Simulation summary

When CoNi5 in P-62m, hexagonal is calculated with PBEsol+DMFT, the linear specific heat coefficient γ is 142.14 mJ/(mol K²).

We ran PBEsol+DMFT on PdRh in I41/amd, tetragonal (+2% uniaxial strain along [001]) and found that its linear specific heat coefficient γ is 11.012 mJ/(mol K²).

When Co4Fe in P-3m1, trigonal is calculated with PBEsol+DMFT, the linear specific heat coefficient γ is 58.80 mJ/(mol K²).

When a (11-20)-oriented film of BRu (about 7 Å thick, with Co for the outermost Ru) is calculated with PBEsol+DMFT, the linear specific heat coefficient γ is 6.106 mJ/(mol K²).